Calculations on Ta2W3 (space group R-3m) with DFT-r2SCAN yield an average DOS within approximately ±0.4 eV of the Fermi level of 0.473 states/eV per atom.

Calculations on a stack of two Nb2Te6I monolayers with r²SCAN+rVV10 (remark: this method failed a lab check: work of separation) yield a work of adhesion of 0.309 J/m².

Calculations on BCSc (space group P6_3/mmc, #194) with DFT-r2SCAN yield an elastic constant C11 of 621 GPa, an elastic constant C12 of 36.4 GPa, an elastic constant C13 of 116 GPa, an elastic constant C33 of 347 GPa and an elastic constant C44 of 218 GPa.

With DFT-r2SCAN, we obtain for GaHfZn (space group Imma, #74) a Hf spin moment magnitude (with SOC) of 0.15 μB.

Calculations on MgGeAs2(001) with a ZnTe(100) overlayer with r²SCAN+rVV10 (remark: not checked against measurements) yield a valence band offset ΔE_v (positive if lower in MgGeAs2) of 0.43 eV and a conduction band offset ΔE_c (positive if lower in MgGeAs2) of 0.80 eV.

With r²SCAN+U, we obtain for B2MgMnO5 (space group P-1, #2) (for T = 300 K) a frequency ω at which the normalized cumulative κ_L of 100 nm grains reaches 50% of 96 cm-1 and a frequency ω at which the normalized cumulative κ_L of 100 nm grains reaches 90% of 277 cm-1.

With r²SCAN+D3(BJ), we obtain for Ba2Zn2O2SeTe (space group P3m1) a reciprocal of the direction-averaged inverse hole effective mass of 0.359 m0.

Calculations on Br5IRb2V (space group Imm2, #44) with r²SCAN+U+rVV10 yield a c-axis hole mass m_h,c of 0.69 m0, a m_h* along b of 1.7 m0 and a hole effective mass along the a axis of 1.9 m0.

With r²SCAN+rVV10, we obtain for C6H5N3O (space group P2_1/c, #14) an n-type DOS effective mass of 2.8 m0, an effective conduction band density of states (300 K) of 1.2e+20 cm⁻³, a gap to the next-higher conduction band of 0.00 eV, a m_h* of 2.8 m0, a density of states effective mass of holes of 3.3 m0 and a VB effective density of states at 300 K of 1.5e+20 cm⁻³.

With r²SCAN+rVV10, we obtain for CoRb2S4V (space group Fddd, #70) an atomic volume of 25.9 Å^3/atom.

Calculations on the neutral point defect Va(Ni) in Ni2PtRh5 (space group I4/mmm, #139) (supercell of 32 atoms) with HSE12 (remark: doubtful: the run may have ended in a false, metastable or unconverged electronic or spin state) yield a total magnetic moment per cell of 20.26 μB and a maximum local spin moment of 1.474 μB.

With DFT-HSE06, we obtain for F on S's site in WSeS (space group P-3m1) an ε(+/0) − E_v of 0.60 eV and a donor ionization energy (+/0) of 0.79 eV.

Calculations on Ba3P4 (110) (space group Fdd2, #43) (outermost layer P, subsurface Ba, from the bulk band edges) with r²SCAN+rVV10 yield a surface ionisation energy of 3.19 eV.

With r²SCAN+rVV10, we obtain for Cl3CsRb2 (space group Immm, #71) a ΔE(VB1–VB2) of 0.00 eV.

With DFT-r2SCAN, we obtain for F5GaGe (space group Immm, #71) a germanium 4p occupation number per atom of 0.7, a centroid of the occupied Ge 4p PDOS (E_VBM = 0) of -4.75 eV, a fluorine 2p occupation number per atom of 5.6 and a centroid of the occupied F 2p PDOS (E_VBM = 0) of -3.78 eV.

With r²SCAN+U, we obtain for CoCrCuO4 (space group P4_122, #91) (for T = 300 K) a lattice contribution to the thermal conductivity parallel to a of 7.7 W/m-K, a κ_ph ∥ b of 7.7 W/m-K and a κ_lat (c axis) of 6.5 W/m-K.